MgFe2Pt9 (P4/mmm) | r2SCAN meta-GGA | ⟨V_Bader⟩(Mg): 4.9 Å³ | ⟨V_Bader⟩(Fe): 9.5 Å³ | ⟨V_Bader⟩(Pt): 17.1 Å³
ScSnMoO6 (P42nm) | r²SCAN+U | ⟨V_Bader⟩(Sc): 8.4 Å³ | ⟨V_Bader⟩(Sn): 10.0 Å³ | ⟨V_Bader⟩(Mo): 9.4 Å³ | ⟨V_Bader⟩(O): 13.0 Å³
ordered Zr3In0.75Al0.25 (P4/mmm) | r2SCAN meta-GGA | ⟨V_Bader⟩(Zr): 20.1 Å³ | ⟨V_Bader⟩(In): 28.5 Å³ | ⟨V_Bader⟩(Al): 24.6 Å³
bixbyite scandium(III) oxide | r2SCAN meta-GGA | ⟨V_Bader⟩(Sc): 8.6 Å³ | ⟨V_Bader⟩(O): 14.1 Å³